Simulation summary

rhombohedral Sr<sub>2</sub>KO<sub>6</sub>I (R-3) by LDA => unit cell volume (hexagonal axes) 447.2 Å³, number of formula units Z 3
trigonal In<sub>6</sub>N<sub>4</sub>PAs (P3m1) by r²SCAN => cell volume V (Z = 1) 227.3 Å³
LaY2Ga3N6 (C2) by PBEsol => volume of the unit cell (24 atoms) 336.3 Å³
orthorhombic Al<sub>6</sub>Cu<sub>2</sub>Ru (Fmmm) by PET-MAD-S 1.6 (machine-learned potential) => unit cell volume 583.7 Å³, number of formula units Z 4
hexagonal GaAuZr (P6<sub>3</sub>mc) by r²SCAN => unit-cell volume (Z = 2) 111.5 Å³
tetragonal NiPtCoFe<sub>3</sub> (P4mm) by SevenNet-l3i5 (machine-learned potential) => volume of the unit cell (Z = 1) 71.14 Å³
orthorhombic Ag<sub>3</sub>Sr<sub>2</sub> (Cmcm) by r²SCAN => volume of the unit cell (Z = 4) 577.2 Å³
trigonal Cu<sub>3</sub>Sb<sub>2</sub> (P3) by r²SCAN+rVV10 => conventional cell volume 1518 Å³, number of formula units Z 16
orthorhombic GaCoMn<sub>8</sub> (Pmn2<sub>1</sub>) by r²SCAN => unit cell volume 281.6 Å³, number of atoms in the cell 20
orthorhombic Mo<sub>5</sub>Ta (Cmmm) by PBEsol => unit cell volume 187.9 Å³, number of atoms in the cell 12
monoclinic NiOF<sub>3</sub> (C2/m) by r²SCAN+rVV10 => unit cell volume 242.3 Å³, number of atoms in the cell 20
tetragonal GaSbSe<sub>4</sub> (P-42c) by r²SCAN+D3(BJ) => conventional cell volume 375.7 Å³, number of formula units Z 2
Tl2WO4 (P212121) by r²SCAN+rVV10 => conventional cell volume (Z = 4) 532.3 Å³
tetragonal LaSmSb<sub>2</sub>Te<sub>2</sub> (P4mm) by PET-OMat-S (machine-learned potential) => volume of the unit cell 182.6 Å³, number of atoms in the cell 6
Sc4Ni7Si6 (Im-3m) by r²SCAN => cell volume V (Z = 2) 461.0 Å³
monoclinic PbOF (P2/c) by optB86b-vdW => volume of the conventional unit cell (12 atoms) 193.7 Å³, volume per atom 16.14 Å³